Q: What does r2SCAN+rVV10 give for C17H13ClFNO3 [P-1]?
A: The calculated VBM–CBM gap is 2.0 eV.

Task: estimate the r2SCAN result for AuSc4SeS2 [P2/m].
Answer: sulfur 3p occupation number per atom 4.8 and occupied S 3p band center relative to the Fermi level -5.42 eV

Q: What does PBEsol give for Zr_Y (site 1 of 2) in Y6PAs5 [C2/m] (1/18 substitution) (remark: doubtful)?
A: The average DOS within approximately ±0.4 eV of the Fermi level is 0.149 states/eV per atom.

Task: estimate the r2SCAN+rVV10 with HSE06 band edges result for V_Sb in InAl2Sb3 [Cc] (4a (0.13, 0.09, 0.39), allowed μi giving the lowest defect ΔHf).
Answer: formation energy (EF = Eg/2) 2.20 eV

Q: What does r2SCAN give for Pd4CuGaP [P4/mmm]?
A: The CIELAB lightness L* is 80, the a* is -3, the b* is 2 and the metric chroma C*ab is 3.

Q: What does r2SCAN give for Sr2Pt3GaAl4 [P-4m2]?
A: The unscreened intraband plasma energy is 4.88 eV, the lowest principal unscreened plasma frequency is 2.97 eV, the lowest volume plasmon energy Ep is 13.93 eV, the quasi-static Q_LSPR (−ε1/ε2) at 633 nm is 0.65, the solar absorptivity of the opaque material is 32 % and the T_vis of a 10 nm film is 28 %.

Task: estimate the r2SCAN + SOC result for holes in Ba3Lu4O9 [R3] (remark: The holes are so heavy that they may hop rather than move in bands, which the calculation assumes).
Answer: thermoelectric power at 900 K and a carrier density of 1e+18 cm⁻³ 834 μV/K, thermoelectric power at 900 K and a carrier density of 1e+19 cm⁻³ 636 μV/K, thermoelectric power at 900 K and a carrier density of 1e+20 cm⁻³ 437 μV/K and thermoelectric power at 900 K and a carrier density of 1e+21 cm⁻³ 239 μV/K

Q: What does r2SCAN shifted to the HSE06 gap give for Ca6ZrO8 [Fm-3m]?
A: The n(0) is 1.81, the high-frequency dielectric constant is 3.29, the refractive index at a wavelength of 589 nm is 1.84, the Abbe number Vd is 43, the E_onset (direct absorption, α = 1/μm) is 6.03 eV and the calculated onset energy in excess of the band gap Eg is 0.27 eV.

Q: What does HSE06 give for O vacancy in CaAl2O4 [P21/m] (site 2e at 0.64 0.25 0.07) (remark: further charges may be stable)?
A: The ε(2+/+) − Ev is 3.65 eV, the Ec − ε(2+/+) is 3.24 eV, the ε(+/0) − Ev is 4.14 eV and the donor ionization energy (+/0) is 2.74 eV.

Task: estimate the r2SCAN result for Al6Ge5 [R-3c] (at 300 K).
Answer: phonon thermal conductivity in the a direction inside one 100 nm grain 2.7 W/(m K), grain-interior phonon thermal conductivity parallel to b at 100 nm grain size 2.7 W/(m K) and lattice thermal conductivity κL of an individual 100 nm crystallite along the c axis 3.0 W/(m K)

Q: What does r2SCAN give for K2Li14Zr3O14 [Immm] (T = 300 K)?
A: The κ_lat (a axis) is 2.9 W/(m K), the LTC along the b-axis is 2.8 W/(m K) and the lattice thermal conductivity along the c axis is 2.4 W/(m K).

Task: estimate the HSE06 result for a nearest-neighbor Mg_Ti–Sc_Ti pair in tetragonal strontium titanate [I4/mcm] (remark: sensitive to the host's soft mode; the perfect host can distort, which the reference lacks; Mg_Ti–Sc_Ti(-1) has rearranged away from the named sites; the host may rearrange around Mg_Ti–Sc_Ti(-1)).
Answer: ε(-/3-) − Ev 0.78 eV